Simulation summary

Sn₄As₂P in I4̄2m, #121
functional: r2SCAN+rVV10
cell volume (14 atoms): 386.0 Å³

Ga₂TaO₅ in P1, #1
functional: r2SCAN
cell volume: 752.0 Å³
number of atoms in the cell: 64

Co₃Cd₄ in C2/m, #12
functional: PBE
cell volume (Z = 2): 239.4 Å³

Ti3AlC in P4/mbm
functional: r2SCAN
cell volume: 144.6 Å³
number of atoms in the cell: 10
volume per atom: 14.46 Å³

FeSi₅₃ in F4̄3m, #216
functional: r2SCAN
cell volume (216 atoms): 4359 Å³
volume per atom: 20.18 Å³

Ag₂₄SbP₇Se₃₂ in Cm, #8
functional: r2SCANh
cell volume: 3182 Å³
number of atoms in the cell: 128

MgV2O6 in Amm2
functional: MACE-MPA-0+D3(BJ) (machine-learned potential)
cell volume (18 atoms): 276.3 Å³

CaPt₅ in P6/mmm, #191
functional: r2SCAN
cell volume (6 atoms): 109.1 Å³

NaH in Fm3̄m, #225
functional: BLYP
cell volume (8 atoms): 113.8 Å³

Y₂SnGeO₇ in Cm, #8
functional: SG4
cell volume (22 atoms): 326.0 Å³

Pb₅HgSeTe₅ in P3m1, #156
functional: PBEsol
cell volume: 378.0 Å³
number of formula units Z: 1

rock-salt HfC in Fm-3m
functional: PBE
cell volume (8 atoms): 101.1 Å³

CsTlPb in Cm, #8
functional: PBEsol
cell volume: 511.4 Å³
number of formula units Z: 4

H₄PbNCl₃ in R3, #146
functional: MS0
cell volume (hexagonal axes): 526.1 Å³
number of atoms in the cell: 27

WN in P6₃/mmc, #194
functional: r2SCAN-L
cell volume: 81.95 Å³
number of atoms in the cell: 8

Hf3CoGe3 in C2/m
functional: r2SCAN
cell volume: 471.8 Å³
number of formula units Z: 4

Cu₃AgIn₂ in P1, #1
functional: PBEsol
cell volume: 94.29 Å³
number of atoms in the cell: 6
volume per atom: 15.71 Å³

Sb2Te3 in R-3m
functional: PBE+D3
cell volume (hexagonal axes, 15 atoms): 486.7 Å³

CaPd2Ge2 in I4/mmm
functional: PBEsol
cell volume: 183.7 Å³
number of atoms in the cell: 10

TaTiCo₃Cu in R3m, #160
functional: PBEsol
cell volume (hexagonal axes): 219.9 Å³
number of atoms in the cell: 18

HfMo₂Se₈ in P3̄m1, #164
functional: rev-vdW-DF2
cell volume (Z = 1): 315.4 Å³
volume per atom: 28.68 Å³

ScTaC2 in R-3m
functional: PBEsol
cell volume (hexagonal axes, 12 atoms): 137.2 Å³

zinc-blende GaN in F-43m
functional: LDA
cell volume: 89.79 Å³
number of formula units Z: 4
volume per atom: 11.22 Å³

Rb₂TaCl₆ in Fm3̄m, #225
functional: r2SCAN+SOC
cell volume (Z = 4): 1022 Å³
volume per atom: 28.39 Å³

gray antimony (Sb)
functional: PET-MAD-S 1.6 (machine-learned potential)
cell volume (hexagonal axes, 6 atoms): 190.1 Å³
volume per atom: 31.68 Å³

EuO in Fm3̄m, #225
functional: r2SCAN+D4
cell volume (8 atoms): 127.5 Å³

K3ScCl6 in Fm-3m
functional: AM05
cell volume: 1288 Å³
number of formula units Z: 4

Ga₂AlP₃ in P6₃mc, #186
functional: PBEsol
cell volume (12 atoms): 242.8 Å³

ordered Mg₀.₂₅Cd₀.₂₅Zn₀.₂₅Hg₀.₂₅S in I4̄, #82
functional: r2SCAN
cell volume (16 atoms): 371.8 Å³

Nb2WMo5 in Imm2
functional: r2SCAN
cell volume: 259.1 Å³
number of formula units Z: 2

CaGa₄As₄ in P3̄m1, #164
functional: r2SCAN
cell volume: 206.4 Å³
number of formula units Z: 1
volume per atom: 22.93 Å³

BaHfWO₆ in Cmmm, #65
functional: r2SCAN
cell volume (Z = 2): 332.6 Å³